{"compound": "farringtonite Mg3(PO4)2(010) surface", "space_group": "P21/c", "system": "terminated by half a layer of Mg over O", "method": "r²SCAN", "ESS − EV (filled surface states) [eV]": 0.64, "surface LUMO depth below the bulk conduction band minimum [eV]": 1.11, "scalar surface stress ½ Tr f (positive if tensile) [N/m]": -0.5}
{"compound": "Ba2(NO3)(OH)3(20-21) surface", "space_group": "P-62m", "system": "terminated by half a layer of OH over O", "method": "r²SCAN", "ESS − EV (filled surface states) [eV]": 0.18, "scalar surface stress ½ Tr f (positive if tensile) [N/m]": 0.3}
{"compound": "Ba2CaF6", "space_group": "Immm", "system": "(001) surface, ending in half a plane of CaF2 over 2 F", "method": "r²SCAN", "ESS − EV (filled surface states) [eV]": 0.29, "scalar surface stress ½ Tr f (positive if tensile) [N/m]": 0.3}
{"compound": "Cs2TcF6", "space_group": "P-3m1", "system": "(10-10) surface, ending in Cs over F", "method": "r²SCAN", "ESS − EV (filled surface states) [eV]": 0.11, "scalar surface stress ½ Tr f (positive if tensile) [N/m]": 0.3}
{"compound": "BaAl2Si2O8(10-10) surface", "space_group": "P-3", "system": "terminated by half a layer of BaO2 over AlSiO", "method": "r²SCAN", "ESS − EV (filled surface states) [eV]": 2.80, "surface LUMO depth below the bulk conduction band minimum [eV]": 0.52, "scalar surface stress ½ Tr f (positive if tensile) [N/m]": 0.7}
{"compound": "CsCl-type CsI", "space_group": "Pm-3m", "system": "(100) surface, ending in half a plane of I over Cs", "method": "r2SCAN+rVV10", "ESS − EV (filled surface states) [eV]": 0.49, "surface LUMO depth below the bulk conduction band minimum [eV]": 0.13, "scalar surface stress ½ Tr f (positive if tensile) [N/m]": -0.1}
{"compound": "Bi2In4S9", "space_group": "P21/m", "system": "(100) surface, ending in BiS3 over BiIn", "method": "r2SCAN+rVV10", "ESS − EV (filled surface states) [eV]": 0.77, "surface LUMO depth below the bulk conduction band minimum [eV]": 0.76, "scalar surface stress ½ Tr f (positive if tensile) [N/m]": 0.9}
{"compound": "C10H18O4Sn2", "space_group": "P-1", "system": "(01-1) surface, ending in H over 2 H (out of 3 H), C, half a plane of H, Sn, HC, H (out of 3 H), C, H, 2 H and H", "method": "r2SCAN+rVV10", "ESS − EV (filled surface states) [eV]": 0.40, "surface LUMO depth below the bulk conduction band minimum [eV]": 0.46, "scalar surface stress ½ Tr f (positive if tensile) [N/m]": 0.2}
{"compound": "BaZnS2(101) surface", "space_group": "Pnma", "system": "terminated by Ba over Zn", "method": "r2SCAN+rVV10", "ESS − EV (filled surface states) [eV]": 0.25, "scalar surface stress ½ Tr f (positive if tensile) [N/m]": -0.3}
{"compound": "SbAsO4(011) surface", "space_group": "P21/m", "system": "terminated by half a layer of O over AsO, half a layer of O and Sb", "method": "r2SCAN+rVV10", "ESS − EV (filled surface states) [eV]": 0.43, "surface LUMO depth below the bulk conduction band minimum [eV]": 0.17, "scalar surface stress ½ Tr f (positive if tensile) [N/m]": 0.2}
{"compound": "Sc2GeO5(110) surface", "space_group": "C2/c", "system": "terminated by O over 2 O", "method": "r²SCAN", "ESS − EV (filled surface states) [eV]": 0.41, "surface LUMO depth below the bulk conduction band minimum [eV]": 0.46, "scalar surface stress ½ Tr f (positive if tensile) [N/m]": 0.0}
{"compound": "Ruddlesden-Popper Ba2SnO4(110) surface", "space_group": "I4/mmm", "system": "terminated by half a layer of O over Ba2SnO2", "method": "r²SCAN", "ESS − EV (filled surface states) [eV]": 0.34, "surface LUMO depth below the bulk conduction band minimum [eV]": 0.40, "scalar surface stress ½ Tr f (positive if tensile) [N/m]": 0.6}
{"compound": "ScTaO4(010) surface", "space_group": "Pnc2", "system": "terminated by O over O and ScTa", "method": "r²SCAN", "ESS − EV (filled surface states) [eV]": 0.62, "scalar surface stress ½ Tr f (positive if tensile) [N/m]": 2.6}
{"compound": "ZrSe2S(100) surface", "space_group": "P21/m", "system": "terminated by Se over S", "method": "r2SCAN+rVV10", "ESS − EV (filled surface states) [eV]": 0.18, "scalar surface stress ½ Tr f (positive if tensile) [N/m]": -0.2}
{"compound": "GaMoF6(10-14) surface", "space_group": "R-3", "system": "terminated by F over F and GaMoF2", "method": "r2SCAN+U", "ESS − EV (filled surface states) [eV]": 0.74, "surface LUMO depth below the bulk conduction band minimum [eV]": 0.53, "scalar surface stress ½ Tr f (positive if tensile) [N/m]": 0.3}
{"compound": "dolomite CaMg(CO3)2(0001) surface", "space_group": "R-3", "system": "terminated by half a layer of Mg over CO3", "method": "r²SCAN", "ESS − EV (filled surface states) [eV]": 0.49, "surface LUMO depth below the bulk conduction band minimum [eV]": 0.29, "scalar surface stress ½ Tr f (positive if tensile) [N/m]": 0.2}